Calculated properties

PBEsol+DMFT predicts that the (100) face of cobalt diselenide (CoSe₂) (space group C2/m, No. 12) (8.8-Å-thick slab) has a linear specific heat coefficient γ of 10.995 mJ/(mol K²).